[Boltzmann transport at a constant relaxation time (r2SCAN's bands fitted to HSE06's, with spin-orbit coupling)] Cu2MgSnTe4 (I-42m, tetragonal), temperature: 300, bands: hse06, doping: 20: S (p-type, 10²⁰ cm⁻³, 300 K, constant τ) = 93 μV/K, inertial (conductivity) effective mass at 300 K with 10²⁰ holes/cm³ = 0.50 m0, Fermi surface complexity factor at 300 K for a hole concentration of 10²⁰ cm⁻³ = 1.7, maximum p-type power factor at 300 K (τ = 10 fs) = 5.3 μW/(cm K²), best-axis power factor S²σ at optimal hole doping at 300 K for a relaxation time of 10 fs = 5.6 μW/(cm K²), peak σS² along the most favourable axis relative to σS² along the least favourable axis at equal p-type doping (300 K) = 1.1